## CsHgCoF6 (I-4m2), transition: Néel
PBE force theorem, Monte Carlo results
AFM transition temperature T_N from force-theorem Jij: 99 K

## pyrophanite (MnTiO3) (R-3), transition: Néel
PBE force theorem, Monte Carlo results
AFM transition temperature T_N from force-theorem Jij: 118 K
experiment: Néel temperature = 63 K (approximate)

## rhombohedral lanthanum copper technetium oxide LaCuTc2O6 (R32, no. 155), transition: Néel
PBE force theorem, Monte Carlo results
AFM transition temperature T_N from force-theorem Jij: 716 K

## MnTcO3 (R3c), transition: Néel
PBE force theorem, Monte Carlo results
AFM transition temperature T_N from force-theorem Jij: 575 K

## CsFeO2 (I-42d), transition: Néel
PBE force theorem, Monte Carlo results
AFM transition temperature T_N from force-theorem Jij: 1679 K

## Ba2Sr2Fe4O9 (P4/mmm), transition: Néel
PBE force theorem, Monte Carlo results
AFM transition temperature T_N from force-theorem Jij: 877 K